| formula | space group | functional | result |
|---|---|---|---|
| Ti4TaN4 | I4/m | r²SCAN | cell volume V 191.2 Å³; number of atoms in the cell 18 |
| IrAu4Zn5 | Amm2 | r²SCAN | cell volume V (20 atoms) 304.2 Å³ |
| SnBr$_{2}$I$_{2}$ | C2/c, No. 15 | LDA | cell volume V 738.1 Å³; number of atoms in the cell 20; volume per atom 36.91 Å³ |
| AgNi$_{2}$InSb | P3m1, No. 156 | r2SCAN+rVV10 | cell volume V 84.17 Å³; number of formula units Z 1 |
| Cu$_{2}$IrGa | P4/mmm, No. 123 | HSE | cell volume V (Z = 1) 51.90 Å³ |
| La3Cu4Sn4 | Immm | r²SCAN | cell volume V 503.8 Å³; number of atoms in the cell 22; volume per atom 22.90 Å³ |
| La$_{4}$NiPt$_{3}$Si$_{4}$ | C2, No. 5 | vdW-DF3-opt2 | cell volume V 516.4 Å³; number of formula units Z 2 |
| NaLiC$_{12}$ | Immm, No. 71 | r²SCAN | cell volume V 264.0 Å³; number of formula units Z 2 |
| Ba$_{7}$Pd(BO$_{3}$)$_{6}$ | R$\bar{3}$, No. 148 | r²SCAN | cell volume V (hexagonal axes) 1410 Å³; number of atoms in the cell 96 |
| RaBaN$_{2}$H$_{2}$ | I4$_{1}$md, No. 109 | r²SCAN | cell volume V (24 atoms) 439.9 Å³ |
| InGaN2 | P-4m2 | GGA-PBE | cell volume V 55.25 Å³; number of formula units Z 1 |
| Pu2Tc3Ru3B4 | P6/mmm | GGA-PBE | cell volume V 160.6 Å³; number of atoms in the cell 12 |
| Cr$_{5}$O$_{8}$ | F$\bar{4}$3m, No. 216 | r²SCAN | cell volume V 555.9 Å³; number of formula units Z 4 |
| Mg$_{2}$Zn$_{5}$S$_{7}$ | R3m, No. 160 | PET-OMAD-S (machine-learned potential) | cell volume V (hexagonal axes, Z = 3) 845.1 Å³ |
| In$_{4}$C$_{2}$Ge | R3m, No. 160 | LDA | cell volume V (hexagonal axes, 21 atoms) 412.3 Å³ |
| Fe$_{2}$AsSb | Amm2, No. 38 | PET-OMat-S (machine-learned potential) | cell volume V (24 atoms) 379.9 Å³ |
| Pd$_{2}$RuNiGe$_{2}$ | P$\bar{6}$m2, No. 187 | PET-OMat-S (machine-learned potential) | cell volume V 85.37 Å³; number of formula units Z 1 |
| HgIn$_{2}$Se$_{4}$ | I$\bar{4}$, No. 82 | GGA-PBEsol | cell volume V (14 atoms) 394.2 Å³; volume per atom 28.16 Å³ |
| Mg$_{5}$MnO$_{6}$ | C2/m, No. 12 | r2SCAN+U | cell volume V (Z = 2) 230.6 Å³; volume per atom 9.610 Å³ |
| B1 CaO | - | rigid-ion Morse (force field) | cell volume V 108.9 Å³; number of atoms in the cell 8 |
| Li2PbGeS4 | I-42m | PET-OMat-S (machine-learned potential) | cell volume V 341.8 Å³; number of formula units Z 2 |
| zeta-FeZn$_{13}$ | - | CHGNet 0.3.0 (machine-learned potential) | cell volume V 409.6 Å³; number of formula units Z 2; volume per atom 14.63 Å³ |
| LaHf$_{2}$NbO$_{8}$ | I$\bar{4}$, No. 82 | r2SCAN+rVV10 | cell volume V (24 atoms) 294.1 Å³ |
| MgZn$_{2}$HgSe$_{2}$Te$_{2}$ | Pm, No. 6 | HSE | cell volume V 227.4 Å³; number of formula units Z 1 |
| CaH2PbO2Br2 | Cm | HSE | cell volume V (Z = 2) 299.7 Å³ |
| Ba2TiTaO6 | P4/mmm | r2SCAN+D3(BJ) | cell volume V 131.9 Å³; number of atoms in the cell 10 |
| Ga$_{2}$In$_{2}$B$_{2}$AsSb$_{5}$ | Pmm2, No. 25 | PET-OMAD-S (machine-learned potential) | cell volume V 302.8 Å³; number of atoms in the cell 12 |
| brucite-type H$_{2}$CoO$_{2}$ | - | rev-vdW-DF2 | cell volume V (5 atoms) 38.59 Å³ |
| Ca$_{2}$MgTe$_{2}$S | Immm, No. 71 | GGA-PBEsol | cell volume V 321.8 Å³; number of atoms in the cell 12; volume per atom 26.82 Å³ |
| BaBiS$_{3}$ | Pm$\bar{3}$m, No. 221 | r²SCAN | cell volume V (5 atoms) 141.9 Å³ |
| TaSn | P2$_{1}$3, No. 198 | r²SCAN | cell volume V 159.5 Å³; number of atoms in the cell 8 |
| IrO$_{2}$ | Pnma, No. 62 | r²SCAN | cell volume V (12 atoms) 137.4 Å³ |